{"formula": "SrCa8As6", "sg": "R-3", "case": "interstitial Ca, in the growth that favours it most", "xc": "r²SCAN+rVV10 with HSE06 band edges", "remark": "further charges may be stable", "defect formation energy E^f for a mid-gap Fermi level [eV]": 0.75}
{"formula": "Cd2ZnTe3", "sg": "Cc", "case": "Li on Zn's site, in the growth that favours it most", "xc": "r²SCAN+rVV10 with HSE06 band edges", "defect formation energy E^f for a mid-gap Fermi level [eV]": 0.10}
{"formula": "BaTiO3", "sg": "C2221", "case": "O vacancy, site 4b at 0 0.52 0.25, in the growth that favours it most", "xc": "r²SCAN with HSE06 band edges", "remark": "further charges may be stable", "defect formation energy E^f for a mid-gap Fermi level [eV]": -3.34}
{"formula": "barium niobium oxide (BaNb2O4)", "sg": "#57", "case": "chlorine at the oxygen position, 4d (0.48, 0.65, 0.25), growth limit minimizing the defect's ΔH_f", "xc": "r²SCAN with HSE06 band edges", "defect formation energy E^f for a mid-gap Fermi level [eV]": 2.83}
{"formula": "Sn2O5S", "sg": "#114", "case": "indium at the tin position, Wyckoff 8e, fractional coordinates (0.02, 0.29, 0.76), defect formation energy minimized over allowed chemical potentials", "xc": "r²SCAN with HSE06 band edges", "defect formation energy E^f for a mid-gap Fermi level [eV]": 1.21}
{"formula": "K3BAs2", "sg": "#15", "case": "arsenic interstitial, Δμ at the growth limit of lowest defect ΔH_f", "xc": "r²SCAN+rVV10 with HSE06 band edges", "remark": "further charges may be stable", "defect formation energy E^f for a mid-gap Fermi level [eV]": 1.32}
{"formula": "sodium platinum hydride (Na2PtH6)", "sg": "#225", "case": "magnesium at the sodium position, reservoirs: phases into which the host would decompose", "xc": "r²SCAN with HSE06 band edges", "defect formation energy E^f for a mid-gap Fermi level [eV]": 0.24}
{"formula": "Mg6SeS5", "sg": "#12", "case": "lithium at the magnesium position, Wyckoff 4i, x = 0.26, y = 0, z = 0.75, growth conditions giving the defect its lowest formation energy", "xc": "r²SCAN with HSE06 band edges", "remark": "further charges may be stable", "defect formation energy E^f for a mid-gap Fermi level [eV]": -0.20}
{"formula": "Na4GeO4", "sg": "#2", "case": "magnesium at the sodium position, Wyckoff 2i, x = 0.26, y = 0.24, z = 0.01, growth conditions giving the defect its lowest formation energy", "xc": "r²SCAN with HSE06 band edges", "defect formation energy E^f for a mid-gap Fermi level [eV]": -0.28}
{"formula": "Sr6SeS5", "sg": "C2/m", "case": "interstitial H, in the growth that favours it most", "xc": "r²SCAN+rVV10 with HSE06 band edges", "defect formation energy E^f for a mid-gap Fermi level [eV]": 1.70}
{"formula": "Cd3SeS2", "sg": "Fdd2", "case": "F on S's site, site 8a at 0 0 0.63, in the growth that favours it most", "xc": "r²SCAN+rVV10 with HSE06 band edges", "remark": "further charges may be stable", "defect formation energy E^f for a mid-gap Fermi level [eV]": 0.51}
{"formula": "TaCsB2O6", "sg": "#31", "case": "beryllium at the boron position, Δμ at the growth limit of lowest defect ΔH_f", "xc": "r²SCAN with HSE06 band edges", "remark": "further charges may be stable", "defect formation energy E^f for a mid-gap Fermi level [eV]": 0.82}
{"formula": "calcium copper phosphide (CaCuP)", "sg": "#194", "case": "samarium at the calcium position, Δμ at the growth limit of lowest defect ΔH_f", "xc": "r²SCAN with HSE06 band edges", "defect formation energy E^f for a mid-gap Fermi level [eV]": 0.77}
{"formula": "KAsF6", "sg": "#166", "case": "germanium at the arsenic position, Δμ at the growth limit of lowest defect ΔH_f", "xc": "r²SCAN with HSE06 band edges", "remark": "further charges may be stable", "defect formation energy E^f for a mid-gap Fermi level [eV]": -0.02}
{"formula": "Ag2MgSnS4", "sg": "I-4", "case": "Sr on Ag's site, site 2c at 0 0.5 0.25, in the growth that favours it most", "xc": "r²SCAN with HSE06 band edges", "defect formation energy E^f for a mid-gap Fermi level [eV]": 0.91}
{"formula": "B20 RuGe", "sg": "#198", "case": "boron at the germanium position, Δμ at the growth limit of lowest defect ΔH_f", "xc": "r²SCAN with HSE06 band edges", "defect formation energy E^f for a mid-gap Fermi level [eV]": 1.43}
{"formula": "gallium aluminum nitride (GaAl2N3)", "sg": "#9", "case": "oxygen at the nitrogen position, 4a site at x = 0.37, y = 0.41, z = 0.12, growth conditions giving the lowest defect formation energy", "xc": "r²SCAN with HSE06 band edges", "remark": "further charges may be stable", "defect formation energy E^f for a mid-gap Fermi level [eV]": 0.26}
{"formula": "silver niobium sulfide (Ag3NbS4)", "sg": "#215", "case": "chlorine at the sulfur position, Δμ at the growth limit of lowest defect ΔH_f", "xc": "r²SCAN+rVV10 with HSE06 band edges", "defect formation energy E^f for a mid-gap Fermi level [eV]": 1.70}
{"formula": "wurtzite GaSb", "sg": "P63mc", "case": "Pm on Ga's site, in the growth that favours it most", "xc": "r²SCAN+rVV10 with HSE06 band edges", "defect formation energy E^f for a mid-gap Fermi level [eV]": 2.21}
{"formula": "Ga2TeS2", "sg": "#9", "case": "tellurium vacancy defect, Δμ at the growth limit of lowest defect ΔH_f", "xc": "r²SCAN+rVV10 with HSE06 band edges", "remark": "further charges may be stable", "defect formation energy E^f for a mid-gap Fermi level [eV]": 1.99}
{"formula": "silver gold chloride (AgAuCl4)", "sg": "#15", "case": "praseodymium at the silver position, reservoirs: phases into which the host would decompose", "xc": "r²SCAN+rVV10 with HSE06 band edges", "defect formation energy E^f for a mid-gap Fermi level [eV]": 1.89}
{"formula": "Y3CuSiS7", "sg": "P63", "case": "Cu on Y's site, in the growth that favours it most", "xc": "r²SCAN with HSE06 band edges", "defect formation energy E^f for a mid-gap Fermi level [eV]": 1.22}
{"formula": "Al2Sn(BO3)2F2", "sg": "I41/amd", "case": "Cl on O's site, site 32i at 0.1 0.13 0.72, in the growth that favours it most", "xc": "r²SCAN with HSE06 band edges", "defect formation energy E^f for a mid-gap Fermi level [eV]": 2.41}
{"formula": "PbNaB5O9", "sg": "#14", "case": "hydrogen at an interstitial site, Δμ at the growth limit of lowest defect ΔH_f", "xc": "r²SCAN with HSE06 band edges", "defect formation energy E^f for a mid-gap Fermi level [eV]": 1.08}
{"formula": "bismuth copper oxide (BiCuO2)", "sg": "#11", "case": "nickel at the copper position, Δμ at the growth limit of lowest defect ΔH_f", "xc": "r²SCAN+rVV10 with HSE06 band edges", "defect formation energy E^f for a mid-gap Fermi level [eV]": 1.12}
{"formula": "bismuth indium sulfide (Bi2In4S9)", "sg": "#165", "case": "nitrogen at the sulfur position, 12g site at (0.03, 0.38, 0.92), under growth conditions most favorable to the defect", "xc": "r²SCAN with HSE06 band edges", "remark": "further charges may be stable", "defect formation energy E^f for a mid-gap Fermi level [eV]": 2.74}
{"formula": "yttrium niobium oxide (YNbO4)", "sg": "#12", "case": "yttrium vacancy defect, Δμ at the growth limit of lowest defect ΔH_f", "xc": "r²SCAN with HSE06 band edges", "remark": "By its imaginary polar vibration the perfect crystal would distort at 0 K, and these numbers are for the undistorted form", "defect formation energy E^f for a mid-gap Fermi level [eV]": 2.37}
{"formula": "moissanite-6H (SiC)", "case": "carbon on the silicon site, 2b site (1/3, 2/3, 0.83), under the growth conditions most favorable for the defect", "xc": "r²SCAN with HSE06 band edges", "defect formation energy E^f for a mid-gap Fermi level [eV]": 3.24}
{"formula": "sodium samarium selenide (NaSmSe2)", "sg": "#166", "case": "samarium vacancy defect, Δμ at the growth limit of lowest defect ΔH_f", "xc": "r²SCAN+rVV10 with HSE06 band edges", "remark": "further charges may be stable", "defect formation energy E^f for a mid-gap Fermi level [eV]": 1.77}
{"formula": "protactinium rhodium antimonide (Pa3Rh3Sb4)", "sg": "#220", "case": "antimony vacancy defect, Δμ at the growth limit of lowest defect ΔH_f", "xc": "r²SCAN with HSE06 band edges", "defect formation energy E^f for a mid-gap Fermi level [eV]": 2.38}
{"formula": "indium aluminum antimonide (In3AlSb4)", "sg": "#121", "case": "magnesium at the aluminum position, Δμ at the growth limit of lowest defect ΔH_f", "xc": "r²SCAN+rVV10 with HSE06 band edges", "defect formation energy E^f for a mid-gap Fermi level [eV]": 0.31}
{"formula": "gallium selenide (Ga7Se10)", "sg": "#155", "case": "bromine at the selenium position, Wyckoff 9d, x = 0.59, y = 0, z = 0, optimal growth conditions for forming this defect", "xc": "r²SCAN+rVV10 with HSE06 band edges", "remark": "further charges may be stable", "defect formation energy E^f for a mid-gap Fermi level [eV]": 0.72}